MgBi₂O₅ in Pbca, No. 61, O vacancy (VO), 8c lattice site at (0.03, 0.68, 0.69) in reduced coordinates by DD-RSH-CAM (remark: further charges may be stable) => transition level above valence band (+2/+1) 1.39 eV, transition level below conduction band (+2/+1) 1.00 eV, transition level above valence band (+1/0) 1.48 eV, transition level below conduction band (+1/0) 0.91 eV
ErNaS₂ in R-3m, No. 166, substitutional Zr on the Er site (ZrEr) by HSE (remark: further charges may be stable; 4f levels left out) => transition level above valence band (+1/0) 2.66 eV, transition level below conduction band (+1/0) 0.60 eV, transition level above valence band (0/-1) 3.24 eV, transition level below conduction band (0/-1) 0.01 eV
AgZnInSe3 in Cm, Zn on Ag's site by HSE => transition level above valence band (+1/0) 0.94 eV, transition level below conduction band (+1/0) 0.01 eV
TiO₂(B), Ti vacancy (VTi), atomic position 4i: 0.19, 0, 0.78 by r2SCAN with HSE06 band edges => transition level above valence band (+2/+1) 0.53 eV, transition level below conduction band (+2/+1) 3.85 eV, transition level above valence band (+1/0) 1.42 eV, transition level below conduction band (+1/0) 2.96 eV, transition level above valence band (0/-1) 2.03 eV, transition level below conduction band (0/-1) 2.34 eV
Ge₃F₈ in P2₁/c, No. 14, Ge vacancy (VGe) by HSE => transition level above valence band (0/-2) 2.30 eV, transition level below conduction band (0/-2) 3.58 eV
monoclinic As2Se3 in P21/c, interstitial Ru by r2SCAN+rVV10 with HSE06 band edges => transition level above valence band (+2/+1) 0.85 eV, transition level below conduction band (+2/+1) 1.15 eV, transition level above valence band (-1/-2) 1.30 eV, transition level below conduction band (-1/-2) 0.70 eV
CdInSbTe in R3m, Cd on In's site by r2SCAN+rVV10 with HSE06 band edges => transition level above valence band (0/-1) 0.03 eV, transition level below conduction band (0/-1) 0.78 eV
ilmenite-type SnTiO₃ in R-3, No. 148, substitutional Nb on the Ti site (NbTi) by DD-RSH-CAM => transition level above valence band (+1/0) 1.43 eV, transition level below conduction band (+1/0) 1.08 eV, transition level above valence band (0/-1) 1.86 eV, transition level below conduction band (0/-1) 0.65 eV
GeSb₂Te₄ in R3m, No. 160, Ge on the Sb site (GeSb), Wyckoff site 3a, x = 0, y = 0, z = 0.57 by HSE => transition level above valence band (0/-1) 0.00 eV, transition level below conduction band (0/-1) 0.40 eV
a-HfSiO₄, O vacancy (VO), site-averaged by r²SCAN (remark: the same calculation in HSE06 failed its lab check; a learned potential made the glass) => transition level above valence band (+2/+1) 3.23 eV, transition level above valence band (+1/0) 2.14 eV, transition level above valence band (0/-1) 4.57 eV, transition level above valence band (-1/-2) 4.57 eV, transition level above valence band (+2/0) 2.68 eV, transition level above valence band (0/-2) 4.57 eV
Sc₂TeS₂ in Immm, No. 71, substitutional Mg on the Sc site (MgSc) by r2SCAN+rVV10 with HSE06 band edges (remark: further charges may be stable) => transition level above valence band (0/-1) 0.05 eV, transition level below conduction band (0/-1) 1.47 eV
HfAs₈O₁₈ in C2/c, No. 15, O vacancy (VO), 8f site at (0.05, 0.46, 0.15) by r2SCAN with HSE06 band edges (remark: further charges may be stable; From another starting structure this defect rearranged the whole cell, so a lower form exists, its energies are upper limits, and its levels may be wrong) => transition level above valence band (+2/0) 1.21 eV, transition level below conduction band (+2/0) 3.94 eV
Ag₄SiO₄ in P4₂/n, No. 86, H in an interstitial position (Hᵢ) by r2SCAN with HSE06 band edges => transition level above valence band (+1/0) 1.56 eV, transition level below conduction band (+1/0) 0.29 eV, transition level above valence band (0/-1) 1.76 eV, transition level below conduction band (0/-1) 0.08 eV
Dy₂O₃ in Ia-3, No. 206, interstitial O (Oᵢ) by HSE (remark: further charges may be stable; 4f levels left out) => transition level above valence band (+1/0) 0.62 eV, transition level below conduction band (+1/0) 4.87 eV, transition level above valence band (0/-2) 1.94 eV, transition level below conduction band (0/-2) 3.55 eV
α-Si₃N₄ in P31c, No. 159, substitutional Ba on the Si site (BaSi), 6c lattice site at (0.08, 0.51, 0) in reduced coordinates by r2SCAN with HSE06 band edges (remark: further charges may be stable) => transition level above valence band (-1/-2) 3.20 eV, transition level below conduction band (-1/-2) 2.94 eV
orthorhombic antiperovskite Ca₃SiO in Pnma, No. 62, H in an interstitial position (Hᵢ) by DD-RSH-CAM => transition level above valence band (+1/0) 0.54 eV, transition level below conduction band (+1/0) 0.00 eV
TiCa₂O₄ in Pnma, No. 62, substitutional Li on the Ca site (LiCa), Wyckoff site 4a, x = 0, y = 0, z = 0 by DD-RSH-CAM (remark: further charges may be stable) => transition level above valence band (0/-1) 2.47 eV, transition level below conduction band (0/-1) 5.18 eV
ReBa₂LiN₄ in P2₁/m, No. 11, Re vacancy (VRe) by r2SCAN with HSE06 band edges => transition level above valence band (+2/+1) 1.33 eV, transition level below conduction band (+2/+1) 1.49 eV, transition level below conduction band (+1/0) 0.05 eV
Pb₂NbO₈Se₂Cl in P2₁, No. 4, substitutional Tl on the Pb site (TlPb), Wyckoff site 2a, x = 0.18, y = 0, z = 0.2 by HSE => transition level above valence band (+1/-1) 1.02 eV, transition level below conduction band (+1/-1) 2.57 eV
Ba2GeSb4S10 in P42/mbc, Al on Ge's site by r2SCAN+rVV10 with HSE06 band edges => transition level above valence band (0/-1) 0.03 eV, transition level below conduction band (0/-1) 1.83 eV
rock-salt CaS in Fm-3m, interstitial S by DD-RSH-CAM => transition level above valence band (+2/+1) 0.22 eV, transition level below conduction band (+2/+1) 4.01 eV, transition level above valence band (+1/0) 0.80 eV, transition level below conduction band (+1/0) 3.43 eV, transition level above valence band (0/-2) 4.11 eV, transition level below conduction band (0/-2) 0.11 eV
chalcopyrite SnMgSb₂, Mg on the Sn site (MgSn) by r2SCAN+rVV10 with HSE06 band edges (remark: further charges may be stable) => transition level above valence band (-1/-2) 0.28 eV, transition level below conduction band (-1/-2) 0.74 eV
SI₂O₆ in C2/c, No. 15, substitutional C on the O site (CO), 8f site at (0.02, 0.36, 0.15) by r2SCAN+rVV10 with HSE06 band edges (remark: further charges may be stable) => transition level above valence band (0/-1) 1.54 eV, transition level below conduction band (0/-1) 1.54 eV, transition level above valence band (-1/-2) 1.99 eV, transition level below conduction band (-1/-2) 1.09 eV
monoclinic Ga₂O₃, pair made of substitutional Si on the Ga site and substitutional Li on the Ga site (SiGa–LiGa) by r²SCAN => transition level above valence band (+1/0) 0.26 eV, transition level above valence band (0/-1) 0.61 eV